Computed values

## lanthanum telluride (La4Te7) in P-42m
r2SCAN+rVV10 results
450 nm reflectance: 35 %
550 nm reflectance: 28 %
633 nm reflectance: 25 %
650 nm reflectance: 25 %

## Sr-Ir-Pt-In compound Sr2IrPtIn4 in Amm2
r²SCAN results
450 nm reflectance: 49 %
550 nm reflectance: 45 %
633 nm reflectance: 53 %
650 nm reflectance: 55 %

## dysprosium copper germanide (DyCu2Ge2) in I4/mmm
r²SCAN results
450 nm reflectance: 48 %
550 nm reflectance: 47 %
633 nm reflectance: 51 %
650 nm reflectance: 53 %

## Li-Hf-Al compound LiHf2Al9 in P4/mmm
r²SCAN results
450 nm reflectance: 62 %
550 nm reflectance: 62 %
633 nm reflectance: 60 %
650 nm reflectance: 60 %

## barium yttrium sulfide (BaY4S6) in Cmcm
r²SCAN results
450 nm reflectance: 15 %
550 nm reflectance: 11 %
633 nm reflectance: 12 %
650 nm reflectance: 12 %

## yttrium scandium tin boride (YSc2SnB) in P4/mmm
r²SCAN results
450 nm reflectance: 49 %
550 nm reflectance: 47 %
633 nm reflectance: 46 %
650 nm reflectance: 46 %

## SrAgZn2 in R3m
r²SCAN results
450 nm reflectance: 59 %
550 nm reflectance: 65 %
633 nm reflectance: 65 %
650 nm reflectance: 67 %

## barium copper antimonide (BaCu2Sb3) in I4/mmm
r2SCAN+rVV10 results
450 nm reflectance: 45 %
550 nm reflectance: 53 %
633 nm reflectance: 53 %
650 nm reflectance: 55 %

## YZrFe4 in F-43m
r²SCAN results
450 nm reflectance: 53 %
550 nm reflectance: 56 %
633 nm reflectance: 62 %
650 nm reflectance: 62 %

## Mg-In-Ga compound MgIn5Ga in P4/mmm
r²SCAN results
450 nm reflectance: 86 %
550 nm reflectance: 88 %
633 nm reflectance: 87 %
650 nm reflectance: 86 %

## GeTe in R-3m
r2SCAN+rVV10 results
450 nm reflectance: 54 %
550 nm reflectance: 51 %
633 nm reflectance: 47 %
650 nm reflectance: 46 %

## Hf-Rh-Pd compound Hf2RhPd in C2/m
r²SCAN results
450 nm reflectance: 47 %
550 nm reflectance: 53 %
633 nm reflectance: 51 %
650 nm reflectance: 51 %

## yttrium ruthenium arsenide (YRu2As2) in I4/mmm
r²SCAN results
450 nm reflectance: 44 %
550 nm reflectance: 41 %
633 nm reflectance: 49 %
650 nm reflectance: 49 %

## Nd2Zn3Ge6 in Cmcm
r²SCAN results
450 nm reflectance: 58 %
550 nm reflectance: 55 %
633 nm reflectance: 54 %
650 nm reflectance: 55 %

## vanadium telluride (V3Te) in Pm-3n
r²SCAN results
450 nm reflectance: 66 %
550 nm reflectance: 64 %
633 nm reflectance: 66 %
650 nm reflectance: 65 %

## lanthanum ytterbium osmium silicide (LaYbOs2Si2) in P4mm
r²SCAN results
450 nm reflectance: 43 %
550 nm reflectance: 44 %
633 nm reflectance: 45 %
650 nm reflectance: 45 %